Computed values

InYNAs in P3m1; DFT (r2SCAN); theoretical density 5.334 g cm⁻³; average distance from each atom to its closest neighbor 2.320 angstrom; a 4.052 angstrom; unit-cell parameter c 6.408 angstrom; Y-site bond length averaged over the 3 nearest neighbours 2.357 angstrom
BaIr2Si in P4mm, No. 99; DFT (r2SCAN); theoretical density 10.02 g cm⁻³; energy of cohesion 5.52 eV per atom; total density of states (TDOS) at EF 0.81 per eV per atom